Computed values

With r2SCAN+rVV10 shifted to the HSE06 gap, we obtain for KSrLaCl$_6$ (space group P$\bar{3}$1c, No. 163) a refractive index at long wavelengths of 1.61, an electronic permittivity of 2.59, a refractive index at 589 nm of 1.63, a birefringence at long wavelengths of 0.029, a birefringence at 589 nm of 0.031 and a Abbe number of 48.

With HSE06+D3, we obtain for a sheet of MgMn$_2$O$_8$ (space group P$\bar{3}$m1, No. 164) (2 layers) a cleavage energy of 0.2 J/m².

With r²SCAN, we obtain for Hf$_6$C$_3$ON$_2$ (space group C2/m, No. 12) an interband ε2 (0.5 eV) of 58, an interband ε2 (0.75 eV) of 45, an interband ε2 (1 eV) of 24, an interband ε2 (1.25 eV) of 13, an interband ε2 (1.5 eV) of 8.8 and an interband ε2 (2 eV) of 5.9.

Calculations on Mn$_2$RuGe (space group F$\bar{4}$3m, No. 216) with r²SCAN yield a unscreened plasma energy of free electrons of 2.67 eV, a lowest plasmon of 18.99 eV, a sunlight absorbed by an opaque piece of 46 %, a daylight through a 10 nm film of 20 % and a mean interband ε2 from 800 to 2500 nm of 35.